Simulation summary

* Al2GeS4 (C2/m, #12): r2SCAN ΔE_hull 96 meV atom⁻¹, atomization energy per atom 4.15 eV/atom, mass per unit volume 3.15 g/cm³
* TiVCl6 (P-31m, #162): r2SCAN+U+rVV10 ΔE_hull 32 meV atom⁻¹, mass per unit volume 2.68 g/cm³
* Li2PmSmSe4 (P2/m, #10): r2SCAN (remark: 4f levels left out) ΔE_hull 0.0 meV atom⁻¹, mass per unit volume 5.32 g/cm³
* Cs6HBr2Cl3 (C2/m, #12): r2SCAN+rVV10 ΔE_hull 49 meV atom⁻¹, atomization energy per atom 3.02 eV/atom, mass per unit volume 3.49 g/cm³
* K3AsO3S (R3c, #161): r2SCAN ΔE_hull 0.0 meV atom⁻¹, atomization energy per atom 3.80 eV/atom, mass per unit volume 2.63 g/cm³
* Rb2KH3 (Immm, #71): r2SCAN+rVV10 ΔE_hull 4 meV atom⁻¹, atomization energy per atom 1.88 eV/atom, mass per unit volume 2.37 g/cm³
* CeNbO4 (I4_1/a, #88): r2SCAN+U ΔE_hull 0.0 meV atom⁻¹, mass per unit volume 5.94 g/cm³
* Li2CrP2O7 (P2_1, #4): r2SCAN+U ΔE_hull 45 meV atom⁻¹, mass per unit volume 2.70 g/cm³